DFT results

With r²SCAN with HSE06 band edges, we obtain for Ga-site Co (CoGa) in β-gallium(III) oxide (4i position, fractional coordinates 0.34, 0, 0.19) an E(0/+1) - E_VBM of 1.41 eV, an E_CBM - E(0/+1) of 2.77 eV, an E(−1/0) - E_VBM of 3.20 eV and an E_CBM - E(−1/0) of 0.98 eV.

Calculations on HfCrF6 (space group #139) with HSE06 yield a maximum absolute site-projected moment within Cr spheres of 3.18 μ_B.

With rev-vdW-DF2, we obtain for Cr2Se2ClI (space group #25) a net magnetization of 1.00 μ_B/atom.

With AM05, we obtain for RhCrCoSe4 (space group #8) (↑↑ spin arrangement) a maximum spin magnetic moment on a single atom of 2.371 μ_B.

Calculations on V7Fe (space group I4/mmm) with r²SCAN + spin-orbit coupling yield a MCA constant of -0.12 MJ/m³ and an anisotropy energy E_ani of -0.037 meV per magnetic atom.

Calculations on CoNi (space group P-6m2) with r2SCAN yield an imaginary part of the interband dielectric function at 0.5 eV of 39, an imaginary part of the interband dielectric function at 0.75 eV of 23, an imaginary part of the interband dielectric function at 1 eV of 29, an imaginary part of the interband dielectric function at 1.25 eV of 41, an imaginary part of the interband dielectric function at 1.5 eV of 35 and an imaginary part of the interband dielectric function at 2 eV of 36.

With r2SCAN, we obtain for In12GeBi3 (space group P4/mmm) an incompressibility of 43 GPa.

Calculations on CeGe2O6 (space group #15) with r²SCAN shifted to the HSE06 gap yield a zero-frequency electronic refractive index of 1.81, an ε_inf of 3.27, a real refractive index (589 nm) of 1.85, a birefringence Δn at long wavelengths of 0.089, a birefringence at 589 nm of 0.102 and an Abbe no. of 24.

Calculations on Pa3YbO8 (space group #221) with HSE06 yield a computed bandgap E_g for a single spin orientation of 5.03 eV.

Calculations on a-Al0.47Si0.42Ta0.11O1.46N0.24 with HSE06 (remark: a learned potential made the glass) yield a computed electronic gap counting tail states of 4.325 eV.

With r2SCAN, we obtain for WTi (space group #11) a 11 component of the elastic stiffness tensor in Voigt notation of 295 GPa, a 12 component of the elastic stiffness tensor in Voigt notation of 160 GPa, a 13 component of the elastic stiffness tensor in Voigt notation of 165 GPa, a 22 component of the elastic stiffness tensor in Voigt notation of 296 GPa, a 23 component of the elastic stiffness tensor in Voigt notation of 154 GPa and a 33 component of the elastic stiffness tensor in Voigt notation of 252 GPa.

Calculations on neutral Pt on the Ru site (PtRu) in PtRuHfSi2 (space group #119) (supercell of 45 atoms) with PBEsol yield a mean density of states in a window of roughly ±0.4 eV centred on E_F of 0.365 states/eV per atom.

Calculations on WCrRuPt (space group Pmmm) with r2SCAN yield a computed energy gap including spin-orbit interaction of 0.00 eV.

Calculations on W2RuCo2Si4 (space group P3m1) with r²SCAN+rVV10 yield a computed smallest valence-to-conduction band gap at the same k-point of 0.873 eV.

With r2SCAN, we obtain for AuCuS4 (space group #13) (for T = 300 K) a lattice contribution to the thermal conductivity along a within one grain of size 100 nm of 4.1 W m-1 K-1, a phonon thermal conductivity in the b direction inside one 100 nm grain of 2.0 W m-1 K-1 and a κ_L along c in a single 100 nm grain of 4.2 W m-1 K-1.

Calculations on KNbOBr2Cl2 (space group C2) with r²SCAN+rVV10 yield a computed band-gap energy of 2.23 eV.

Calculations on VSc2C2 (space group #15) with r2SCAN yield a resistivity–mean free path product along the worst axis of 28.2 ×10⁻¹⁶ Ω m².

Calculations on an O-site vacancy (VO) in CdHgO2 (space group #166) (atomic chemical potentials pinned by the products of host decomposition) with r²SCAN with HSE06 band edges (remark: further charges may be stable) yield a formation energy at the VBM for charge state 0 of 0.69 eV.

With HSE06+D3, we obtain for Sb2OSe2 (space group #12) an atomic volume of 22.1 Å³ per atom.

Calculations on ScMg3Au2 (space group Pmc21) with r2SCAN yield a resistivity–mean free path product along the worst axis of 26.6 ×10⁻¹⁶ Ω m².

With HSE06@PBE, we obtain for Pb4Bi4Se5Te5 (space group Pm) (+1.6% biaxial strain in the (001) plane) a computed smallest valence-to-conduction band gap at the same k-point of 0.940 eV.

Calculations on Au2CuBa8 (space group #12) with r2SCAN yield a convex hull distance ΔE_hull of 30 meV per atom, an atomisation energy per atom of 2.75 eV per atom, a ρ of 4.51 g/cm3 and a formation energy per atom including spin-orbit coupling of -0.293 eV per atom.

With r²SCAN + spin-orbit coupling, we obtain for InAlAs2 (space group R3m) an intrinsic S at 600 K of -586 μV/K and an intrinsic S at 900 K of -394 μV/K.

With HSE03, we obtain for LaInS2 (space group R-3m) a computed smallest valence-to-conduction band gap at the same k-point of 2.547 eV and a hole effective mass (harmonic mean over directions) of 0.352 m0.